DFT results

crystal & symmetry & method & result \\
\hline
InTiVCl6 & C2/c & r2SCAN+U+rVV10 & computed minimum vertical gap between the valence and conduction bands 1.23 eV \\
ScAlTeO6 & P-31c & HSE06 & computed minimum vertical gap between the valence and conduction bands 5.40 eV; bandgap calculated with spin–orbit coupling (SOC) 5.30 eV; computed minimum direct band gap with spin-orbit coupling 5.41 eV \\